Computed values

formula; symmetry; theory; remark; result
rhombohedral thallium dysprosium selenide (TlDySe2); #166; DFT-HSE06; -; undoped c-axis Seebeck coefficient at 900 K 795 uV/K
Sr2Zn2Sb2O; P63/mmc; HSE06 + SOC; -; "intrinsic thermopower at 600 K 7 uV/K; intrinsic thermopower at 900 K -64 uV/K"
rhombohedral P2TeSe6; #146; r²SCAN + SOC; The undoped crystal's own electrons and holes change the coefficient by 10 μV/K or more up to 10¹⁸ per cm³ at 900 K, and the second set's often at heavier doping and lower temperature too. Those values hang on the gap, and on giving electrons and holes the same relaxation time. r2SCAN usually makes a gap too narrow. HSE06 gives these bands a gap of 1.58 eV; "intrinsic thermopower at 600 K 230 uV/K; intrinsic thermopower at 900 K 252 uV/K"
tetragonal copper magnesium titanium selenide (Cu2MgTiSe4); #121; HSE06 + SOC; -; intrinsic thermopower at 900 K -24 uV/K
In3AsTeSe2; Cm; HSE06 + SOC; -; "intrinsic thermopower at 600 K -611 uV/K; intrinsic thermopower at 900 K -432 uV/K"
CuCd2InS4; I-42m; r²SCAN + SOC; The undoped crystal's own electrons and holes change the coefficient by 10 μV/K or more up to 10¹⁸ per cm³ at 600 K and up to 10¹⁹ at 900 K, and the second set's often at heavier doping and lower temperature too. Those values, of which some even have their sign reversed, hang on the gap, and on giving electrons and holes the same relaxation time. r2SCAN usually makes a gap too narrow. HSE06 gives these bands a gap of 1.47 eV; "intrinsic thermopower at 600 K -401 uV/K; intrinsic thermopower at 900 K -267 uV/K"
monoclinic TiKPSe5; #12; r²SCAN + SOC; The undoped crystal's own electrons and holes change the coefficient by 10 μV/K or more up to 10¹⁹ per cm³ at 900 K, and the second set's often at heavier doping and lower temperature too. Those values hang on the gap, and on giving electrons and holes the same relaxation time. r2SCAN usually makes a gap too narrow. HSE06 gives these bands a gap of 1.63 eV; "intrinsic Seebeck coefficient along the direction of highest electrical conductivity at 600 K -627 uV/K; intrinsic Seebeck coefficient along the direction of highest electrical conductivity at 900 K -418 uV/K; zero-doping Seebeck coefficient at 600 K in the second most conductive principal direction 988 uV/K; zero-doping Seebeck coefficient at 900 K in the second most conductive principal direction 686 uV/K; zero-doping Seebeck coefficient at 600 K in the third most conductive principal direction -49 uV/K; zero-doping Seebeck coefficient at 900 K in the third most conductive principal direction 191 uV/K"
AlWB MAB phase; -; r²SCAN + SOC; The undoped crystal's own electrons and holes change the coefficient by 10 μV/K or more up to 10²¹ per cm³ at 300 K, up to 10²¹ at 600 K and up to 10²¹ at 900 K, and the second set's often at heavier doping and lower temperature too. Those values, of which some even have their sign reversed, hang on the overlap, and on giving electrons and holes the same relaxation time. r2SCAN can close a real gap. HSE06 gives these bands no gap; "undoped c-axis Seebeck coefficient at room temperature -14 uV/K; undoped c-axis Seebeck coefficient at 600 K -19 uV/K; undoped c-axis Seebeck coefficient at 900 K -19 uV/K"